Simulation summary

Q: What does HSE give for LaMg<sub>6</sub>In<sub>2</sub> (P4/mmm, tetragonal)?
A: The cell volume (9 atoms) is 225.7 Å³.

Q: What does MACE-MPA-0 (machine-learned potential) give for KRb₂Ag₃O₆ (C2/m, #12)?
A: The conventional cell volume (Z = 4) is 863.0 Å³ and the volume per atom is 17.98 Å³.

Task: estimate the GGA-PBEsol result for Pb<sub>3</sub>Sn<sub>2</sub>Se<sub>2</sub>Te<sub>3</sub> (C2, monoclinic).
Answer: conventional cell volume (Z = 2) 610.3 Å³

Q: What does r²SCAN give for MnRhPd6 (C2/m)?
A: The unit cell volume (16 atoms) is 237.0 Å³.

Q: What does GGA-PBEsol give for Ta<sub>2</sub>Co<sub>2</sub>AlAs (Pmm2, orthorhombic)?
A: The unit cell volume is 91.12 Å³ and the number of atoms in the cell is 6.

Task: estimate the GGA-PBEsol result for Ca8SnGeP2 (I4/mmm).
Answer: unit cell volume 692.3 Å³, number of formula units Z 2 and volume per atom 28.85 Å³

Task: estimate the r²SCAN result for Ti<sub>2</sub>V<sub>2</sub>GaS<sub>8</sub> (Imm2, orthorhombic).
Answer: conventional cell volume 488.7 Å³, number of formula units Z 2 and volume per atom 18.80 Å³

Task: estimate the MACE-MPA-0 (machine-learned potential) result for Sr<sub>2</sub>TiIrO<sub>6</sub> (P4/mcc, tetragonal).
Answer: volume of the unit cell 249.7 Å³, number of formula units Z 2 and volume per atom 12.49 Å³

Task: estimate the r²SCAN+rVV10 result for Na<sub>2</sub>SeO<sub>3</sub> (P-3, trigonal).
Answer: cell volume V 162.6 Å³ and number of atoms in the cell 12

Q: What does r²SCAN+rVV10 give for Na6MgO4 (P63mc)?
A: The volume of the unit cell is 284.0 Å³ and the number of formula units Z is 2.

Q: What does r²SCAN give for Ir2Al (Pnma)?
A: The unit cell volume is 166.2 Å³ and the number of atoms in the cell is 12.

Q: What does PBE+D3(BJ) give for ZnCdHg<sub>2</sub>I<sub>8</sub> (I-42m, tetragonal)?
A: The unit cell volume is 938.2 Å³, the number of formula units Z is 2 and the volume per atom is 39.09 Å³.